compound; symmetry; case; method; remark; result
tetragonal CdSnP2(101) on a tetragonal AgInS2(101) substrate, fit 2; -; -; r2SCAN+rVV10 with dielectric-dependent hybrid r2SCAN band edges; this method missed its lab check; "E_v(film) - E_v(substrate) 0.62 eV; E_c(film) - E_c(substrate) 0.15 eV"
ZrMnGe; No. 129; -; DFT (r2SCAN); -; "imaginary part of the dielectric constant due to interband transitions at 0.5 eV 22; imaginary part of the dielectric constant due to interband transitions at 0.75 eV 22; imaginary part of the dielectric constant due to interband transitions at 1 eV 26; imaginary part of the dielectric constant due to interband transitions at 1.25 eV 25; imaginary part of the dielectric constant due to interband transitions at 1.5 eV 25; imaginary part of the dielectric constant due to interband transitions at 2 eV 18"
Rb3BiU3Se8; R-3m; -; r2SCAN+rVV10; -; "PDOS(E_F) of bismuth 6s orbitals per eV per atom of Bi 0.00; PDOS(E_F) of bismuth 6p orbitals per eV per atom of Bi 0.007; PDOS(E_F) of uranium 6d orbitals per eV per atom of U 0.11; PDOS(E_F) of uranium 5f orbitals per eV per atom of U 0.86; PDOS(E_F) of selenium 4p orbitals per eV per atom of Se 0.058"
HfS2 (hafnium disulphide); No. 227; temperature: 600 K; DFT (r2SCAN); -; "frequency at 50% cumulative lattice thermal conductivity 35 1/cm; frequency at 90% cumulative lattice thermal conductivity 69 1/cm"
CaReF6; No. 166; -; hybrid DFT (HSE06); -; "crystallographic density D_x 5.455 g cm⁻³; mean nearest-neighbor separation 2.027 Å; unit-cell edge length a 7.071 Å; c 7.177 Å; average nearest-neighbor distance at the 12-coordinate Ca site 2.683 Å"
LiAgHgI4; No. 82; -; r2SCAN, of the electrons alone, at long wavelengths; -; "n_max − n_min 0.036; refractive index n 2.137"
interface between crystalline Cu3Pt and a-HfO2, with 2 interfacial O atoms per nm²; -; -; DFT (r2SCAN); "a learned potential made the glass; this method failed its lab check"; EWF 5.283 eV
LaInOSe2; P4/nmm; holes; r2SCAN+SOC; The undoped crystal's own electrons and holes change the coefficient by 10 μV/K or more up to 10¹⁸ per cm³ at 900 K, and the second set's often at heavier doping and lower temperature too. Those values hang on the gap, and on giving electrons and holes the same relaxation time. r2SCAN usually makes a gap too narrow. HSE06 gives these bands a gap of 1.59 eV; "Seebeck coefficient α for a doping density of 1e+18/cm³ at 300 K 474 μV K⁻¹; Seebeck coefficient α for a doping density of 1e+19/cm³ at 300 K 280 μV K⁻¹; Seebeck coefficient α for a doping density of 1e+20/cm³ at 300 K 115 μV K⁻¹; Seebeck coefficient α for a doping density of 1e+21/cm³ at 300 K 56 μV K⁻¹"
Ga2V4O9; No. 165; -; hybrid DFT (HSE06); -; cell volume per atom 9.9 Å^3/atom
cubic SrO(100)/rhombohedral ZnTiO3(0001) interface; -; -; r2SCAN+rVV10; -; "work of separation 1.22 J/m²; shortest interatomic distance across the interface 1.91 Å; interface dipole barrier -0.81 eV"
La2Co2Te; No. 194; -; DFT (r2SCAN); -; "crystallographic density D_x 6.77 g cm⁻³; signed distance to the hull of all other phases (positive above) 60 meV atom⁻¹; cohesion energy 4.62 eV/atom; density of states at the Fermi level 0.40 per eV per atom"
InSnTe3; C2/m; -; r2SCAN+rVV10; -; "real part of the dielectric function at 633 nm 12; imaginary relative permittivity (2nk) at 633 nm 15"
MgCo2Tc2O8; No. 44; -; r2SCAN+U; -; "highest magnetic moment on any atom 1.22 Bohr magnetons; magnetic polarization J 0.00 T; energy of the lowest non-ferromagnetic order relative to the ferromagnetic state -53 meV per magnetic atom"
Y8GeP3S4; R-3m; neutral S vacancy (site 1 of 2), 32-atom cell, from the pure elements; DFT (r2SCAN); -; formation energy 4.98 eV
inverse Heusler Fe2CoSi; No. 216; +0.75% isotropic strain within the (001) plane; PET-OMat-S (machine-learned potential); -; lowest ω_opt(Γ) (< 0 if imaginary) 250.8 1/cm
PdTe2 (palladium ditelluride); No. 58; -; r2SCAN+rVV10; -; "CIELAB lightness 78; color coordinate a* 3; b* 11; chroma (C*_ab) 11"
Sr3SnSe4; No. 123; -; r2SCAN+rVV10; -; calculated band-gap energy 0.77 eV
ScFeSi; No. 139; -; DFT (r2SCAN); -; "EFG tensor eigenvalue V_zz for Si 0.63 ×10²¹ V/m²; asymmetry parameter of the electric field gradient at Si 0.00"
CaFe2O4-type strontium yttrium oxide; -; -; DD-RSH-CAM with spin-orbit coupling; -; calculated minimum direct energy gap less the fundamental gap with the dielectric-dependent range-separated hybrid DD-RSH-CAM 0.00 eV
cubic PbF2(111) on a cubic Rb2PtCl6(111) substrate; -; -; r2SCAN+rVV10 with HSE06 band edges; -; "E_v(film) - E_v(substrate) -0.106 eV; E_c(film) - E_c(substrate) 2.31 eV"
Na2TlPSe4; P-421c; -; r2SCAN+rVV10; -; ΔE_f -0.74 eV/atom
agricolaite (K4UO2(CO3)3); -; -; DFT (r2SCAN); -; "average partial charge on potassium by Bader partitioning 0.89 e; average partial charge on uranium by Bader partitioning 3.00 e; average partial charge on carbon by Bader partitioning 2.34 e; average partial charge on oxygen by Bader partitioning -1.23 e"
Al2SnO(BO3)2; No. 155; conduction-band electrons; HSE06+SOC; -; "maximum PF/τ at 300 K 16 ×10¹⁰ W/(m K² s); maximum PF/τ at 600 K 26 ×10¹⁰ W/(m K² s); maximum PF/τ at 900 K 27 ×10¹⁰ W/(m K² s)"
Ba2FeScO5; No. 11; temperature: 300 K; r2SCAN+U; -; "median MFP of heat-carrying phonons 19 nm; median group velocity of heat-carrying phonons 2.7 km/s; median τ_ph (heat carriers) 7.0 ps"
Ni4Sn; No. 74; -; DFT (r2SCAN); -; "crystallographic density D_x 9.56 g cm⁻³; signed distance to the hull of all other phases (positive above) 73 meV atom⁻¹; cohesion energy 4.41 eV/atom; density of states at the Fermi level 0.85 per eV per atom"
LiFeBr3; No. 40; -; r2SCAN+U+rVV10; -; "hole effective mass along a 2.8 mₑ; hole eff. mass (b direction) 8.2 mₑ; effective mass of holes in the c direction 27 mₑ"
PtTeSe on PtSeTe; -; -; r2SCAN+rVV10; -; "adhesion energy 15.3 meV/Å^2; interface spacing 3.51 Å; interfacial dipole step ΔV 0.328 eV"
Li2NiMn2O6; Cmce; -; r2SCAN+U; -; magnetization M 0.00 μ_B/atom
Ca(BF4)2 (calcium tetrafluoroborate); No. 148; -; r2SCAN+rVV10; -; "modulus of the boron nuclear quadrupole coupling e²Qq/h 0.213 MHz; B NQR frequency ν_NQR (highest line) 0.107 MHz"
Sc2GaAlN4; P2/m; +2% uniaxial strain along [100]; evGW@r2SCAN; doubtful: the result may have an error that comes from the set-up or the analysis; calculated band-gap energy 2.77 eV
ScNb4Te4; No. 87; -; r2SCAN+rVV10; -; bulk modulus B 97 GPa
C10H10F4N2Pt; No. 12; -; HISS; -; calculated E_g (direct) 2.573 eV